First-principles data

Calculations on CuIrB (Fdd2) with r2SCAN yield a shear modulus μ of 72 GPa and a Young's modulus E of 193 GPa.
With r2SCAN, we obtain for AlAu₄Y₅ (P4/mmm) a Fermi-level density of states g(E_F) in the presence of SOC of 0.51 per eV per atom.
Calculations on C9H12N2O4 (Cc) with r2SCAN+rVV10 yield a H–N nearest-neighbor distance of 1.03 Å, a H–O nearest-neighbor distance of 1.04 Å, a C–H nearest-neighbor distance of 1.07 Å, a C–O nearest-neighbor distance of 1.22 Å and a d_NN(C–C) of 1.36 Å.
With r2SCAN, we obtain for Pd4PtZn5 (P4/mmm) a bulk modulus K of 168 GPa.
With BEEF-vdW, we obtain for Pt₂Pd₃Fe₃ (Pmmm) a density of states N(E) averaged over approximately E_F ± 0.2 eV of 0.754 states/eV per atom, a spin polarisation of the electronic states near the Fermi level of -53.55 % and a largest local magnetic moment (spin contribution) of 3.161 μ_B.
Calculations on Ca₃TeO₆ (tricalcium tellurate) (R3̄) with HSE06 yield a high-frequency dielectric constant ε_∞ of 3.08, an optical index n of 1.75, a n_max − n_min of 0.022, an electronic zero-frequency reflectivity R(0) of 0.075 and an electronic polarisability of 13.7 Å³ per formula unit.
Calculations on Rb5KAt6 (C2/m) with r2SCAN+rVV10 yield an E_above_hull of 2 meV per atom, a mass density of 4.67 g/cm3 and a SOC-corrected formation energy of -1.396 eV atom⁻¹.
Calculations on Ni₄Fe₃W (I4/mmm) (at a pressure of 2 GPa) with r2SCAN yield a net spin moment of 1.15 μB/atom.
Calculations on Fe₄ThSb₁₂ (Im3̄) (temperature: 300) with r2SCAN yield a four-phonon scattering fraction for heat-carrying modes at 300 K from the Boltzmann transport equation with r2SCAN of 8.3 %.
With r2SCAN, we obtain for InPtEu (Pnma) a Eu 5d PDOS at E_F (states/eV/Eu atom) of 0.52, a Eu 4f PDOS at E_F (states/eV/Eu atom) of 1.01, a Pt 5d PDOS at E_F (states/eV/Pt atom) of 0.24, an In 5s PDOS at E_F (states/eV/In atom) of 0.055 and an In 5p PDOS at E_F (states/eV/In atom) of 0.58.
Calculations on Mo₂Nb₃ (Fmmm) with PBEsol yield a theoretical band gap of 0.00 eV.
With r2SCAN, against HSE06's band edges, we obtain for Cl on O's site in Ba7SrTi8O24 (I4mm) (remark: with a trapped carrier that spread in a larger cell) a donor CTL below the CB minimum of 0.00 eV.
With r2SCAN, we obtain for Mg₅Rb₂P₄ (Cmcm) a n(Rb 4p) per atom summed over filled states of 6.0, a Rb 4p-band center vs. VBM (occupied states) of -11.31 eV, a n(P 3p) per atom summed over filled states of 5.0 and a P 3p-band center vs. VBM (occupied states) of -1.49 eV.
Calculations on Ir2ZnSi (P4/mmm) with r2SCAN yield a Fermi-level density of states g(E_F) in the presence of SOC of 0.33 per eV per atom and a cohesive energy with SOC of 5.19 eV atom⁻¹.
With r2SCAN + SOC, we obtain for holes in Cu9SbAs2S12 (I-42m) (remark: The undoped crystal's own electrons and holes change the coefficient by 10 μV/K or more up to 10²⁰ per cm³ at 300 K, up to 10²⁰ at 600 K and up to 10²¹ at 900 K, and the second set's often at heavier doping and lower temperature too. Those values hang on the overlap, and on giving electrons and holes the same relaxation time. r2SCAN can close a real gap. HSE06 gives these bands a gap of 0.62 eV) a thermopower S with 1e+18 carriers/cm³ at 600 K of 33 μV/K, a thermopower S with 1e+19 carriers/cm³ at 600 K of 37 μV/K, a thermopower S with 1e+20 carriers/cm³ at 600 K of 71 μV/K and a thermopower S with 1e+21 carriers/cm³ at 600 K of 101 μV/K.
Calculations on Bi₂AcLi₂Na (P3̄m1) with r2SCAN+rVV10 yield an in-plane electron effective mass m*_ab of 0.34 m_e and an electron effective mass along c of 1.3 m_e.
Calculations on amorphous Ta80Y14Zr6 oxide with r2SCAN+rVV10 (remark: a learned potential made the glass) yield a glass-limit thermal conductivity at 300 K from Cahill's formula of 0.75 W m-1 K-1, a high-temperature minimum thermal conductivity (Cahill model) of 0.80 W m-1 K-1, a longitudinal acoustic velocity of 3.91 km s⁻¹ and a transverse sound velocity of 2.23 km s⁻¹.
With r2SCAN + SOC, we obtain for electrons in BaHI (P4/nmm) a thermopower S with 1e+18 carriers/cm³ at 600 K of -496 μV/K, a thermopower S with 1e+19 carriers/cm³ at 600 K of -301 μV/K and a thermopower S with 1e+20 carriers/cm³ at 600 K of -127 μV/K.
With MACE-MPA-0 (machine-learned potential), we obtain for HgCd₂ZnS₃Se (Pm) a bulk modulus K of 50 GPa.
Calculations on Ba2CaAg3Bi4 (P-4m2) with r2SCAN+rVV10 yield an unscreened plasma frequency of 3.77 eV, an rms Fermi velocity ⟨v_F²⟩^(1/2) of 11.0 ×10⁵ m/s, a ρλ of 42.9 ×10⁻¹⁶ Ω m², a smallest principal plasma frequency of 0.47 eV, a largest intraband plasma frequency of 4.60 eV and a resistivity × MFP along the best axis of 28.9 ×10⁻¹⁶ Ω m².
With r2SCAN, we obtain for AgSc₂Ge₂ (P4/mbm) an atomic volume of 18.7 Å^3/atom.
With r2SCAN, we obtain for RbK3(NO3)4 (R32) a N–O nearest-neighbor distance of 1.25 Å, a K–O nearest-neighbor distance of 2.70 Å and a Rb–O nearest-neighbor distance of 2.88 Å.
With PBEsol, we obtain for Ga₃ScZn₂O₈ (R3̄m) a min. optical phonon freq. at Γ (imag. as negative) of 115.0 cm-1, a mean high-frequency relative permittivity of 4.370, an orientationally averaged refractive index in the long-wavelength limit of 2.090 and a birefringence n_∥ − n_⊥ relative to the optic axis of 0.039.
With r2SCAN+rVV10, we obtain for P63mc MoN(11-20) on Pcca BiGaO3(010) (remark: this method failed a lab check: work of separation) a work of separation of 1.33 J m-2.